First-principles data

TiSi4C5 (I-4) by r²SCAN -> cell volume V 217.5 Å³, number of atoms in the cell 20
Sr3CaS4 (Cmmm) by SevenNet-l3i5 (machine-learned potential) -> cell volume V 428.2 Å³, number of formula units Z 2
Sn2GePb5 (Pmm2) by PBE -> cell volume V 316.9 Å³, number of atoms in the cell 8
Hf2Fe3Ir (P63/mmc) by r²SCAN -> cell volume V (12 atoms) 178.2 Å³
ordered Ga0.8Al0.2As (I-4m2) by LDA -> cell volume V 444.8 Å³, number of atoms in the cell 20, volume per atom 22.24 Å³
ordered Cs0.5Rb0.5Au (P4/mmm) by LDA -> cell volume V 126.9 Å³, number of atoms in the cell 4
Hf4Zn2Ga5 (P2/m) by HISS -> cell volume V 191.1 Å³, number of atoms in the cell 11
Ti6Ge (C2/m) by r²SCAN -> cell volume V 234.9 Å³, number of atoms in the cell 14, volume per atom 16.78 Å³
Cu3Zn (I4/mmm) by vdW-DF-C09 -> cell volume V (8 atoms) 93.95 Å³
Co2CuAg4Al (P4mm) by r²SCAN -> cell volume V 116.9 Å³, number of atoms in the cell 8
KBa6GdZr2Ti6O24 (Cm) by r²SCAN -> cell volume V 1062 Å³, number of atoms in the cell 80
CsRbLi3I5 (Cm) by PET-OMat-S+D3(BJ) (machine-learned potential) -> cell volume V (20 atoms) 720.2 Å³
K3Ag3Bi2 (P-6m2) by r²SCAN -> cell volume V 253.4 Å³, number of atoms in the cell 8, volume per atom 31.68 Å³
TiTa5B12 (R-3m) by r²SCAN -> cell volume V (hexagonal axes) 486.5 Å³, number of formula units Z 3, volume per atom 9.010 Å³
CaZn4Se5 (I-4m2) by r²SCAN -> cell volume V (20 atoms) 497.2 Å³
SnSiO4 (I41/a) by PBEsol -> cell volume V 234.7 Å³, number of formula units Z 4, volume per atom 9.778 Å³